| compound | symmetry | method | heat of formation [eV/atom] | expt. |
|---|---|---|---|---|
| fergusonite NbLaO4 | C2/c, #15 | r²SCAN | -3.42 | - |
| In6Au5 | C2/m, #12 | r²SCAN | -0.19 | - |
| Fe5Zn4CsS12 | P1, #1 | r²SCAN | -0.77 | - |
| MgAl2O4 spinel | Fd-3m | BLYP | -3.17 | formation enthalpy = -2299.1 kJ/mol (spinel, 298.15 K, about 15% inversion) |
| Co5Si3 | Cmmm | r²SCAN | -0.34 | - |
| double half-Heusler InNi2Ti2Sb | - | r2SCAN+rVV10 | -0.55 | - |
| Ni12Co3Cr | P4/mmm, #123 | r²SCAN | 0.02 | - |
| In3TeI7 | P3m1, #156 | r2SCAN+rVV10 | -0.57 | - |